1. Ti2AlN on CdSe(0001): r²SCAN interfacial energy -1.25 J/m2
2. MoPt2Si3 on Si(110): r²SCAN interfacial energy 0.95 J/m2